crystal; symmetry; functional; result
AlNb; Cmmm, No. 65; DFT-LDA; unit cell volume (4 atoms) 64.12 Å³
GaNbO4; P-4m2, No. 115; GGA-PBEsol; "unit cell volume 60.97 Å³; number of atoms in the cell 6"
Li5Mn3O8; P1, No. 1; r²SCAN+U; "unit cell volume (Z = 1) 136.2 Å³; volume per atom 8.510 Å³"
Au3HgPd4; Im-3m, No. 229; GGA-PBE; unit cell volume (Z = 2) 271.8 Å³
Pd8Pt4ScZr3; I4/mmm, No. 139; GAM; "unit cell volume (Z = 2) 534.3 Å³; volume per atom 16.70 Å³"
Mn2O6V; P4_2/mnm, No. 136; B3LYP; unit cell volume (18 atoms) 171.4 Å³
AsGaInN; P3m1, No. 156; DFT-LDA; "unit cell volume 74.26 Å³; number of formula units Z 1"
bcc Li; -; r²SCAN; "unit cell volume 42.04 Å³; number of atoms in the cell 2"
hexagonal Si2W; P6_222, No. 180; SevenNet-0 (machine-learned potential); "unit cell volume (9 atoms) 123.0 Å³; volume per atom 13.66 Å³"
Bi2CsF7; Cmmm, No. 65; GGA-PBEsol; "unit cell volume 390.6 Å³; number of formula units Z 2"
CsNaTe; P4/nmm, No. 129; r²SCAN+rVV10; unit cell volume (6 atoms) 237.1 Å³
CuGa2Mn4; I4/mmm, No. 139; r²SCAN; "unit cell volume 197.4 Å³; number of formula units Z 2"
MnSn15O32; Fmmm; B3LYP; unit cell volume (192 atoms) 2337 Å³
BeCa2I6; Cm, No. 8; r²SCAN+rVV10; unit cell volume (18 atoms) 671.4 Å³
HgMg5STe5; Cm, No. 8; PET-OMat-S (machine-learned potential); unit cell volume (24 atoms) 783.7 Å³
MgSnSr; Pnma, No. 62; HSE; unit cell volume (Z = 4) 355.4 Å³
Au3GaMg4; R-3m, No. 166; MS-PBEl; "unit cell volume (hexagonal axes) 427.0 Å³; number of formula units Z 3"
C4HfMoTa2; Pmm2, No. 25; PET-OMAD-S (machine-learned potential); "unit cell volume (Z = 1) 88.33 Å³; volume per atom 11.04 Å³"
HfGeSb6Te12; P3m1; r²SCAN+rVV10; "unit cell volume 661.6 Å³; number of formula units Z 1; volume per atom 33.08 Å³"
gamma-CuI; F-43m; GGA-PBEsol; "unit cell volume 208.7 Å³; number of formula units Z 4"
Hf3Zr2TiC3N3; P31m; GGA-PBEsol; "unit cell volume 139.9 Å³; number of atoms in the cell 12; volume per atom 11.66 Å³"
MgSiZn; P6_3/mmc, No. 194; r²SCAN; "unit cell volume 106.9 Å³; number of atoms in the cell 6"
CsRbSn2; C2/c, No. 15; r²SCAN; "unit cell volume 1500 Å³; number of atoms in the cell 32"
Cl2H2KNa3O2; Pm, No. 6; MACE-MPA-0 (machine-learned potential); unit cell volume (10 atoms) 175.2 Å³